formula	symmetry	case	theory	remark	result
Na3LiTh2Se6	C2/m	-	r2SCAN+rVV10	-	ΔE_f -1.7 eV per atom
K2Mo6N9	P-62m	-	r²SCAN	-	ΔE_f -0.5 eV per atom
AuAg2Sn	P4/mmm	-	LDA	-	near-Fermi-level density of states (DOS, window half-width ≈ 0.4 eV) 0.308 states/eV per atom
KTlCdF4	I4mm	-	r2SCAN shifted to the HSE06 gap	-	refractive index at 589 nm (E ⊥ c) 1.67; n (E ∥ c, λ = 589 nm) 1.68
(010) Rb2TeSe2 surface	Cmc21	outermost layer Te, subsurface 2 Se, from the bulk band edges	HSE	-	surface electron affinity (EA) 3.5 eV
orthorhombic KH2PO4	-	-	r²SCAN	-	centre of the most intense infrared absorption band 2457 cm-1; maximum IR mode intensity 3818 km/mol; sum of infrared (IR) band intensities 11341 km/mol; wavenumber of the highest-lying longitudinal polar phonon 2638 cm-1
CaMg3GeN4	Cm	v_N, site 2a at 0.73 0 0.33	r2SCAN with HSE06 band edges	further charges may be stable	no. of unpaired electrons for defect charge +3 0.00; no. of unpaired electrons for defect charge +2 1; no. of unpaired electrons for defect charge +1 0.00
stannite Cu2ZnGeSe4	-	Cu_Zn	r2SCAN with HSE06 band edges	-	acceptor level (-1/0) above E_v 0.06 eV; acceptor level (-1/0) below E_c 0.74 eV
Pt2S2SeTe	Cm	Bi_Pt (next to 1 S, 2 Se and 3 Te), 1 in 12	rVV10	-	near-Fermi-level density of states (DOS, window half-width ≈ 0.4 eV) 0.268 states/eV per atom
(001) ScInS3 surface	I41/amd	atoms: as cut	r2SCAN+rVV10	-	surface semilocal ionization energy 5.69 eV; surface χ (semilocal DFT) 3.82 eV
rhombohedral NiS(11-20)/hexagonal WSe2(0001), coincidence cell 2	-	-	r2SCAN+rVV10	-	shortest film–substrate distance 3.29 Å; dipole-induced potential shift at the interface 0.321 eV
UNpCl6	R-3	-	HSE	-	size of the largest magnetic moment inside any neptunium atomic sphere 3.71 μB; size of the largest magnetic moment inside any uranium atomic sphere 2.73 μB